First-principles data

Within r²SCAN, MgWC2 (space group R-3m) is found to have a V/N of 10.8 Å³ per atom.

Within r2SCAN+rVV10 shifted to the HSE06 gap, monoclinic RhH2F6 (space group C2/c) is found to have a n(589 nm) at 36° from the a axis of 1.62, a n (E ∥ b, λ = 589 nm) of 1.79 and a refractive index at 29° from [001] at a wavelength of 589 nm of 1.86.

Within r2SCAN+SOC, holes in Ba3SrY2Sb2O12 (space group R3) is found to have an absolute Seebeck coefficient S(T = 300 K) at doping level N = 1e+18 cm⁻³ of 756 uV/K, an absolute Seebeck coefficient S(T = 300 K) at doping level N = 1e+19 cm⁻³ of 558 uV/K, an absolute Seebeck coefficient S(T = 300 K) at doping level N = 1e+20 cm⁻³ of 359 uV/K and an absolute Seebeck coefficient S(T = 300 K) at doping level N = 1e+21 cm⁻³ of 159 uV/K.

Within r2SCAN+rVV10, β-rhenium tetrachloride (space group P2/c) is found to have a K/μ of 1.43, a longitudinal wave speed cL of 2.71 km s⁻¹, a shear-wave speed cs of 1.63 km s⁻¹, a mean sound velocity vm of 1.80 km s⁻¹, a ΘD of 187 K and a κ_min of 0.40 W/(m·K).